r2SCAN gives the Mg-Ga-Sn compound Mg12Ga6Sn (R-3, No. 148) an EFG Vzz (Ga) of 2.96 ×10²¹ V/m², an EFG asymmetry (Ga) of 0.89, an abs(CQ) for Ga of 12.2 MHz, a Ga NQR frequency ν_NQR (highest line) of 6.87 MHz, an EFG Vzz (Sn) of -2.35 ×10²¹ V/m² and an EFG asymmetry (Sn) of 0.00. r2SCAN+rVV10 predicts that Hf-Si-Ta-O glass (cation ratio Hf:Si:Ta = 54:24:22) (remark: a learned potential made the glass) has a mass density of 7.087 g cm⁻³, a Young's modulus (Y) of 107.505 GPa, a mean number of nearest neighbours around a cation of 5.562, a bond length (mean) of 1.982 Å and a ΔEf of -3.346 eV atom⁻¹. HSE06 gives CaLaAuTe3 (calcium lanthanum gold telluride) (P21/m, No. 11) a calculated bandgap energy of 0.88 eV. HSE06 predicts that Li14Cr2N8H (P-3, No. 147) has a maximum absolute local magnetic moment on Cr (atomic-sphere integration) of 0.77 μ_B. HSE06 predicts that C8H8BrN3O2S (P-1) has a calculated bandgap energy of 3.85 eV. PBEsol predicts that Cd2HfZrN4 (P2/m) (on the lattice of Mg2HfZrN4) has a bulk modulus B0 of 308 GPa. r2SCAN gives the Zr-Nb-Al compound ZrNbAl (I4/mmm, No. 139) a mean Bader basin volume V_Bader of Zr of 17.7 Å³, a mean Bader basin volume V_Bader of Nb of 19.3 Å³ and a mean Bader basin volume V_Bader of Al of 21.3 Å³. r2SCAN predicts that the Sc-Nb-Ru compound ScNbRu2 (Pmma, No. 51) has a ΔEf of -0.57 eV atom⁻¹.